{"formula": "ordered chalcopyrite zinc tin phosphide", "xc": "r²SCAN+rVV10", "bulk modulus K [GPa]": 76, "measured": "bulk modulus = 69.4 GPa (chalcopyrite, 298 K)"}
{"formula": "wurtzite gallium phosphide", "xc": "MACE-MPA-0+D3(BJ) (machine-learned potential)", "bulk modulus K [GPa]": 85, "measured": "GaP (F-43m): bulk modulus = 88.8 GPa"}